{"compound": "BaSr2F6", "space_group": "I4/mmm", "system": "S on F's site, site 4d at 0 0.5 0.25", "method": "r2SCAN with HSE06 band edges", "remark": "further charges may be stable", "zero-phonon line energy E_ZPL for capture of a hole by the defect with charge -1 [eV]": 4.82, "structural relaxation energy after a defect of charge -1 captures a hole [eV]": 1.35, "mean phonon energy Eph for capture of a hole by the -1 charge state [meV]": 36, "lower bound to the Huang-Rhys S factor for hole capture at a centre in charge state -1": 37.2, "Eem (radiative h⁺ capture, initial charge -1) [eV]": 3.48}